First-principles data

## BiAlO₄ (bismuth aluminum oxide) (Cmmm)
r²SCAN results
zz component of the Bi electric-field-gradient tensor in its principal axis system: -22.7 ×10²¹ V/m²
electric field gradient asymmetry η at the bismuth nucleus: 0.67
magnitude of e²qQ/h at the Bi site: 232 MHz
highest nuclear quadrupole resonance frequency of bismuth: 37.2 MHz
zz component of the Al electric-field-gradient tensor in its principal axis system: 1.69 ×10²¹ V/m²
electric field gradient asymmetry η at the aluminum nucleus: 0.06

## In₀.₂₅Al₀.₅₆₂₅Ga₀.₁₈₇₅As–In₀.₃₇₅Al₀.₆₂₅As₀.₇₅Sb₀.₂₅ heterointerface, pseudomorphic on InP(001)
HSE06 + spin-orbit coupling results
electron barrier from the first layer into the second layer: 0.099 eV
hole barrier from the first layer into the second layer: -0.266 eV
calculated E_g(first layer): 1.487 eV
calculated E_g(second layer): 1.320 eV

## bismuth cuprate (Bi₂CuO₄) (P4/ncc)
r²SCAN+U+rVV10 results
D_calc: 8.76 g/cc
signed distance to the hull of all other phases (positive above): -27 meV per atom
lab value: density = 8.64 g/cm³ (kusachiite, X-ray density)

## BaNiAl4 (Pmma)
r²SCAN results
magnitude of e²qQ/h at the Ni site: 5.20 MHz
highest nuclear quadrupole resonance frequency of nickel: 2.73 MHz